Computed values

With r2SCAN, we obtain for Rh12IrPt3 (P4/mmm) a width of the energy range where the principal components of Re ε differ in sign of 0.00 eV and an average interband ε₂ between 800 and 2500 nm of 63.

With HSE06+SOC, we obtain for electrons in rhombohedral InSbTe3 (R3m) a S at carrier concentration 1e+18 cm⁻³ and T = 600 K of -105 uV/K, a S at carrier concentration 1e+19 cm⁻³ and T = 600 K of -188 uV/K, a S at carrier concentration 1e+20 cm⁻³ and T = 600 K of -204 uV/K and a S at carrier concentration 1e+21 cm⁻³ and T = 600 K of -77 uV/K.

With r2SCAN with HSE06 band edges, we obtain for a N substitutional on O (N_O) in monoclinic K3Cd2SbO6 (C2/m) (Wyckoff site 4i, x = 0.27, y = 0, z = 0.69) a zero-phonon line energy E_ZPL for capture of a hole by the defect with charge -1 of 2.10 eV, a structural relaxation energy after a defect of charge -1 captures a hole of 0.80 eV, an average vibrational quantum for hole capture by a center of charge -1 of 44 meV, a Huang–Rhys factor S (lower bound, hole capture, q = -1) of 18.1, a classical barrier for nonradiative hole capture in charge state -1 of 0.53 eV and a PL band maximum ħω_max for radiative capture of a VBM hole in charge state -1 of 1.31 eV.

Calculations on orthorhombic MnSbSe2Br (Pnma) with r2SCAN+rVV10 yield a magnitude of e²qQ/h at the Sb site of 231 MHz, a highest Sb NQR frequency of 69.1 MHz, a V_zz at the Br nucleus of -13.5 ×10²¹ V/m², an asymmetry parameter of the electric field gradient at Br of 0.37, a magnitude of e²qQ/h at the Br site of 101 MHz and a highest Br NQR frequency of 51.4 MHz.

With HSE06, we obtain for interstitial Zn (Zn_i) diffusion in tetragonal tin monoxide (SnO) (P4/nmm) (tetragonal, doubly positive) an energy barrier for migration within the (0 0 1) plane of 0.61 eV.

With GAM, we obtain for 3R-niobium disulfide (strained +3% in shear between [11-20] and [0001]) a density of states N(E) averaged over approximately E_F ± 0.2 eV of 0.969 states/eV per atom and a mean magnitude of the group velocity on the Fermi surface of 2.088 10⁵ m/s.

Calculations on a native Hf interstitial (Hf_i) in ordered Hf0.5Zr0.5O2 (P-1) with r2SCAN with HSE06 band edges (remark: further charges may be stable) yield a number of unpaired spins in charge state +4 of 0.00, a number of unpaired spins in charge state +3 of 1, a number of unpaired spins in charge state +2 of 0.00, a number of unpaired spins in charge state +1 of 1 and a number of unpaired spins in charge state 0 of 0.00.

With r2SCAN+rVV10, we obtain for rhombohedral BaNi (R-3m) a density of electronic states at ε_F of 0.67 per eV per atom.